Computed values

formula	symmetry	theory	lowest direct band-to-band transition energy minus band gap in DD-r2SCANH [eV]
CsHfO2F	Pmma, #51	DD-r²SCANH with spin-orbit coupling	0.07
rubidium gold fluoride (RbAuF6)	R-3, #148	DD-r²SCANH with spin-orbit coupling	0.02
Sr3O2(O2)	Imm2, #44	DD-r²SCANH with spin-orbit coupling	0.00
Li2PdTeO6	R3, #146	DD-r²SCANH with spin-orbit coupling	0.00
double perovskite Ba2MgUO6	-	DD-r²SCANH with spin-orbit coupling	0.01
Al2B2P2O11	C2, #5	DD-r²SCANH	0.00
double perovskite Ba2ScSbO6	-	DD-r²SCANH with spin-orbit coupling	0.06
CdGeO3 ilmenite	R-3	DD-r²SCANH with spin-orbit coupling	0.16
calcium ferrite-type NaScHfO4	-	DD-r²SCANH with spin-orbit coupling	0.00